Computed values

ZrTiSi (zirconium titanium silicide) (I4/mmm) by WC -> volume 17.2 Å³ per atom
intermetallic TiCd2Sn (P4/mmm) by DFT-HSE06 -> volume 20.0 Å³ per atom
In6P5As (P-4m2) by PET-OMAD-S (machine-learned potential) -> volume 25.9 Å³ per atom
Ti3W2MoC6 (R-3m) by DFT-r2SCAN -> volume 10.1 Å³ per atom
In2GaAsSb2 (P3m1), -1.5% biaxial strain in the (0001) plane by SevenNet-0+D3(BJ) (machine-learned potential) -> volume 30.2 Å³ per atom
VNiPt3 (C2/c) by DFT-r2SCAN -> volume 14.0 Å³ per atom
ordered Ba0.75Sr0.25S (Cmmm) by r2SCAN+rVV10 -> volume 31.3 Å³ per atom
Ni2In-type MnFeGe (P63/mmc) by DFT-r2SCAN -> volume 13.3 Å³ per atom
Sc3Pd2Ge4 (scandium palladium germanide) (C2/m) by DFT-r2SCAN -> volume 17.9 Å³ per atom
CdZnTe2 (R3m) by DFT-PBEsol -> volume 31.0 Å³ per atom
Rb2TeO4 (I4/mmm) by SevenNet-0 (machine-learned potential) -> volume 17.2 Å³ per atom
Sn2Sb2O4ICl (Amm2) by DFT-HSE06 -> volume 20.6 Å³ per atom